We ran PBEsol+DMFT on the (001) surface of Cu2RhSe4 (P2/m) (11.4 Å film) and found that its γ is 7.119 mJ/(mol K²).
We ran PBEsol+DMFT on LaGdLu2Co4Si4 (Imm2) and found that its γ is 20.52 mJ/(mol K²).
We ran PBEsol+DMFT on Co3InC (Pm-3m) and found that its γ is 11.340 mJ/(mol K²).
We ran PBEsol+DMFT on LuCuCoP2 (I-4m2) (in the LaCuCoP2 lattice) and found that its γ is 5.700 mJ/(mol K²).
We ran PBEsol+DMFT on Ni7Zn3 (C2/m) and found that its γ is 58.60 mJ/(mol K²).
When NiAs-type MoN ([11-20]–[1-100] shear strain: +5.4%) is calculated with PBEsol+DMFT, the γ is 2.526 mJ/(mol K²).
We ran PBEsol+DMFT on Cr3Co4Zn (R-3m) and found that its γ is 193.76 mJ/(mol K²).
When Ti3ZnAlIn (I4/mmm) is calculated with PBEsol+DMFT, the γ is 19.068 mJ/(mol K²).
When Ti2AgAl3 (Cmmm) (biaxial ε∥ = +0.75%, (010) plane) is calculated with PBEsol+DMFT, the γ is 8.676 mJ/(mol K²).
When RuOs3P2O10 (C2/m) is calculated with PBEsol+DMFT (remark: doubtful: the k-mesh, or the interpolation on it, may be too coarse), the γ is 3.74 mJ/(mol K²).
When TaW2Nb (Immm) is calculated with PBEsol+DMFT, the γ is 6.688 mJ/(mol K²).
When CaPdNiP2 (I-4m2) ([001] axis strained uniaxially by +3.6%) is calculated with PBEsol+DMFT, the γ is 6.625 mJ/(mol K²).
When W2MoSiC4 (P3m1) is calculated with PBEsol+DMFT, the γ is 9.544 mJ/(mol K²).
When CrC (P63/mmc) is calculated with PBEsol+DMFT, the γ is 3.164 mJ/(mol K²).
When a (0001) slab of NiAl6 (R-3) (11.2 Å thick) is calculated with PBEsol+DMFT, the γ is 8.484 mJ/(mol K²).
We ran PBEsol+DMFT on ordered ScZr0.5Ti0.5Au4 (I4/mmm) and found that its γ is 12.198 mJ/(mol K²).
When Fe5Co2Ni (F222) is calculated with PBEsol+DMFT, the γ is 110.72 mJ/(mol K²).
When NiCu5 (P2/m) is calculated with PBEsol+DMFT, the γ is 7.692 mJ/(mol K²).
When TaV3N4 (Cmm2) is calculated with PBEsol+DMFT, the γ is 1.736 mJ/(mol K²).
When Ta2Ru3CrN6 (C2/m) is calculated with PBEsol+DMFT, the γ is 37.88 mJ/(mol K²).
When Mg2ScCrO6 (C2/m) is calculated with PBEsol+DMFT, the γ is 35.96 mJ/(mol K²).
When MoOI4 (P1) is calculated with PBEsol+DMFT, the γ is 6.132 mJ/(mol K²).
We ran PBEsol+DMFT on V4N3 (Fmmm) and found that its γ is 16.275 mJ/(mol K²).
When TiZr2N3 (P63/mmc) is calculated with PBEsol+DMFT, the γ is 7.632 mJ/(mol K²).
When La3FeBi (R3m) is calculated with PBEsol+DMFT, the γ is 11.050 mJ/(mol K²).
When Ni5Ag4 (I4/mmm) is calculated with PBEsol+DMFT, the γ is 106.83 mJ/(mol K²).
When Rh8Co (I4/mmm) (at 6 gigapascals) is calculated with PBEsol+DMFT, the γ is 39.474 mJ/(mol K²).
We ran PBEsol+DMFT on La2Pd2PAsO2 (P4mm) and found that its γ is 6.080 mJ/(mol K²).
When NbZr2 (P6/mmm) is calculated with PBEsol+DMFT, the γ is 10.377 mJ/(mol K²).
When MnIr2Al3 (P4/mmm) is calculated with PBEsol+DMFT, the γ is 41.040 mJ/(mol K²).
We ran PBEsol+DMFT on TaCoCu2 (Pmmn) and found that its γ is 4.760 mJ/(mol K²).
We ran PBEsol+DMFT on YRhAl5 (P4/mmm) and found that its γ is 4.228 mJ/(mol K²).